DFT results

r2SCAN+U gives FeScIrO6 (iron scandium iridium oxide) in P312 (remark: the magnetic order is undecided) a largest site-resolved magnetic moment of 3.94 Bohr magnetons and a magnetic polarization J of 0.00 T.